crystal & symmetry & method & result \\
\hline
Ti$_3$Ir$_2$PdGaAl$_2$ & Amm2, no. 38 & PBEsol & cell volume V 270.0 Å³; number of formula units Z 2 \\
LaCoNiGa$_5$ & C2/c, no. 15 & r²SCAN & cell volume V 537.9 Å³; number of formula units Z 4 \\
MgAgCl$_3$ & P2$_1$/m, no. 11 & PET-OMAD-S (machine-learned potential) & cell volume V (10 atoms) 232.8 Å³ \\
Hg$_2$Ta$_2$SeS$_3$ & Pc, no. 7 & r²SCAN+rVV10 & cell volume V 354.1 Å³; number of formula units Z 2; volume per atom 22.13 Å³ \\
SnSi$_5$C$_6$ & P$\bar{4}$m2, no. 115 & r²SCAN & cell volume V (Z = 1) 134.0 Å³ \\
Ca3Au & Pm-3m & r²SCAN & cell volume V 118.7 Å³; number of atoms in the cell 4 \\
Ti$_2$Mo$_5$ & C2/m, no. 12 & EAM (force field) & cell volume V 224.6 Å³; number of formula units Z 2; volume per atom 16.04 Å³ \\
LaAcCl$_6$ & Pmma, no. 51 & r²SCAN+rVV10 & cell volume V 412.2 Å³; number of atoms in the cell 16; volume per atom 25.76 Å³ \\